First-principles data

r2SCAN gives AsPPt (P2_13, cubic) a rigidity modulus of 115 GPa and a tensile modulus of 282 GPa.
r2SCAN gives AgLa2Zn (Fm-3m, cubic) an average interband ε₂ between 800 and 2500 nm of 28.
SevenNet-0 (machine-learned potential) gives PtNiGeSi (Pmc21) a lowest zone-center optical phonon frequency (negative if imaginary) of 51.61 cm^-1.
r2SCAN gives Co2La3N3Si2(100) surface (I4/mmm, tetragonal) (7.5 Å film) a mean nearest-neighbor separation of 2.127 Å, a distance between the top and bottom atomic planes of the slab of 6.053 Å and a shortest nearest-neighbor distance of 1.765 Å.
r2SCAN predicts that CuGa2Mg3Rh3 (P-62m, hexagonal) has a 4p-projected electron count per Ga site in the occupied bands of 2.5 and an occupied Ga 4p band centre relative to E_F of -3.55 eV.
r2SCAN+rVV10 gives La7O2Pb3 (Cmmm, orthorhombic) a heat of formation of -1.50 eV atom⁻¹.
r2SCAN+U gives Co2O7Pd2 (Fd-3m, cubic) (at 300 K) a median heat-carrier MFP of 35 nm, a κ-weighted median phonon speed of 3.7 km/s and a median τ_ph (heat carriers) of 6.6 ps.
HSE06+SOC gives hole-type charge carriers in MoO6Sc2 (P4_2/mnm, tetragonal) a maximum S²σ/τ at 300 K of 6.1 ×10¹⁰ W/(m K² s), a maximum S²σ/τ at 600 K of 16 ×10¹⁰ W/(m K² s) and a maximum S²σ/τ at 900 K of 25 ×10¹⁰ W/(m K² s).